{"formula": "ThCu2Si2", "sg": "I4/mmm", "xc": "r²SCAN", "bulk resistivity at room temperature [uOhm cm]": 25.0}